First-principles data

| crystal | symmetry | method | result |
|---|---|---|---|
| ThPt2Si2 | P4/nmm | CHGNet 0.3.0 (machine-learned potential) | conventional cell volume 180.8 Å³; number of atoms in the cell 10 |
| zinc telluride (ZnTe) | P6_3/mmc | TM | volume of the conventional unit cell (4 atoms) 111.3 Å³ |